First-principles data

According to r²SCAN, LaPaN2Te (#107) has a hydrostatic bulk modulus of 82.9 GPa.
At the r2SCAN+rVV10 level, Ba6PdS5 (#12) shows an elastic constant (C11) of 74.9 GPa, an elastic constant (C12) of 24.4 GPa, an elastic constant (C13) of 32.1 GPa, an elastic constant (C22) of 75.1 GPa, an elastic constant (C23) of 32.1 GPa and an elastic constant (C33) of 67.2 GPa.
According to HSE06 + SOC, free carriers (electrons) in CdGaPS (#160) has a highest power factor over relaxation time (with a coefficient of at least 100 microvolt per K, 600 K) of 4.0 ×10¹⁰ W/(m K² s).
According to r²SCAN, Mn4CrS8 (#166) has a states at the Fermi level per eV per atom of its element (Mn 3d) of 0.34, a states at the Fermi level per eV per atom of its element (Cr 3d) of 0.21 and a states at the Fermi level per eV per atom of its element (S 3p) of 0.27.